Calculated properties

full matrix elements in PBEsol, on HSE06's bands gives MgBeSe2 (I-42d) an electron mobility calculated with full electron–phonon matrix elements of 200 cm²/Vs.